First-principles data

r2SCAN meta-GGA predicts that Sr2Zn3AlGe4 in P-4m2 has a plasma frequency of 4.86 eV, a rms Fermi velocity of 10.2 ×10⁵ m/s, a resistivity times mean free path of 24.8 ×10⁻¹⁶ Ω m², a lowest plasma frequency of 0.83 eV, a highest plasma frequency of 5.93 eV and a resistivity times mean free path along best axis of 16.9 ×10⁻¹⁶ Ω m².

r2SCAN meta-GGA predicts that triclinic Cu3Au3Zn8 in P-1 has a plasma frequency of 6.16 eV, a rms Fermi velocity of 9.09 ×10⁵ m/s, a resistivity times mean free path of 12.5 ×10⁻¹⁶ Ω m², a lowest plasma frequency of 5.40 eV, a highest plasma frequency of 6.97 eV and a resistivity times mean free path along best axis of 10.1 ×10⁻¹⁶ Ω m².

r2SCAN+rVV10 gives triclinic AuCH5SBr3 in P1 a plasma frequency of 2.80 eV, a rms Fermi velocity of 10.6 ×10⁵ m/s, a resistivity times mean free path of 66.0 ×10⁻¹⁶ Ω m², a lowest plasma frequency of 0.28 eV, a highest plasma frequency of 4.83 eV and a resistivity times mean free path along best axis of 22.2 ×10⁻¹⁶ Ω m².

r2SCAN meta-GGA gives orthorhombic Pd8Bi2S in Immm a plasma frequency of 3.34 eV, a rms Fermi velocity of 3.91 ×10⁵ m/s, a resistivity times mean free path of 19.2 ×10⁻¹⁶ Ω m², a lowest plasma frequency of 2.42 eV, a highest plasma frequency of 4.22 eV and a resistivity times mean free path along best axis of 13.4 ×10⁻¹⁶ Ω m².

r2SCAN meta-GGA gives monoclinic WP2 in C2/m a plasma frequency of 2.83 eV, a rms Fermi velocity of 4.27 ×10⁵ m/s, a resistivity times mean free path of 27.5 ×10⁻¹⁶ Ω m², a lowest plasma frequency of 2.10 eV, a highest plasma frequency of 3.89 eV and a resistivity times mean free path along best axis of 15.9 ×10⁻¹⁶ Ω m².

r2SCAN+rVV10 gives rhombohedral ScIn2Se4 in R-3m a plasma frequency of 2.35 eV, a rms Fermi velocity of 3.30 ×10⁵ m/s, a resistivity times mean free path of 31.0 ×10⁻¹⁶ Ω m², a lowest plasma frequency of 2.34 eV, a highest plasma frequency of 2.35 eV and a resistivity times mean free path along best axis of 29.1 ×10⁻¹⁶ Ω m².

r2SCAN meta-GGA gives Ni3In2Te2 in R-3m a plasma frequency of 3.41 eV, a rms Fermi velocity of 4.25 ×10⁵ m/s, a resistivity times mean free path of 19.6 ×10⁻¹⁶ Ω m², a lowest plasma frequency of 2.88 eV, a highest plasma frequency of 3.64 eV and a resistivity times mean free path along best axis of 17.8 ×10⁻¹⁶ Ω m².

r2SCAN+rVV10 gives FrPtSb in P21/c a plasma frequency of 1.31 eV, a rms Fermi velocity of 2.92 ×10⁵ m/s, a resistivity times mean free path of 92.0 ×10⁻¹⁶ Ω m², a lowest plasma frequency of 0.80 eV, a highest plasma frequency of 1.54 eV and a resistivity times mean free path along best axis of 71.2 ×10⁻¹⁶ Ω m².

r2SCAN meta-GGA predicts that tetragonal Ca2MgAg3Zn4 in P-4m2 has a plasma frequency of 5.83 eV, a rms Fermi velocity of 7.49 ×10⁵ m/s, a resistivity times mean free path of 11.8 ×10⁻¹⁶ Ω m², a lowest plasma frequency of 5.01 eV, a highest plasma frequency of 6.20 eV and a resistivity times mean free path along best axis of 10.5 ×10⁻¹⁶ Ω m².

r2SCAN meta-GGA predicts that monoclinic Ba4Au2Zn in Cm has a plasma frequency of 1.83 eV, a rms Fermi velocity of 2.58 ×10⁵ m/s, a resistivity times mean free path of 40.9 ×10⁻¹⁶ Ω m², a lowest plasma frequency of 1.64 eV, a highest plasma frequency of 2.11 eV and a resistivity times mean free path along best axis of 31.4 ×10⁻¹⁶ Ω m².

r2SCAN meta-GGA predicts that MgHfZr in I4mm has a plasma frequency of 3.13 eV, a rms Fermi velocity of 3.90 ×10⁵ m/s, a resistivity times mean free path of 22.2 ×10⁻¹⁶ Ω m², a lowest plasma frequency of 2.33 eV, a highest plasma frequency of 3.46 eV and a resistivity times mean free path along best axis of 17.9 ×10⁻¹⁶ Ω m².

r2SCAN meta-GGA gives trigonal TiMnGaC in P-3m1 a plasma frequency of 3.19 eV, a rms Fermi velocity of 4.37 ×10⁵ m/s, a resistivity times mean free path of 22.4 ×10⁻¹⁶ Ω m², a lowest plasma frequency of 1.37 eV, a highest plasma frequency of 3.79 eV and a resistivity times mean free path along best axis of 16.1 ×10⁻¹⁶ Ω m².